Calculated properties

Within r²SCAN+rVV10, Y2Os2I (P-6m2) (remark: the magnetic order is undecided) is found to have a net magnetic moment of 0.04 μB per atom.
Within linear response in PBEsol, beta-MoB2 (R-3m) is found to have an electron-phonon coupling λ of 0.37.